First-principles data

Crystal	Symmetry	Theory	Wire-grid polarisation extinction ratio for 193 nm light [dB]	WGP transmittance at 193 nm [%]
In$_3$Te	Imma, no. 74	Meep, on r2SCAN+rVV10	7.4	26
Ba$_2$La$_2$MgTi$_3$O$_{12}$	R$\bar{3}$, no. 148	Meep, on r2SCAN with the gap of HSE06	32.3	30
monoclinic nickel(II) tungstate	-	Meep, on r2SCAN+U with the gap of HSE06	33.1	27
Zr4CuZn	P4/mcc	Meep, on r2SCAN	11.0	24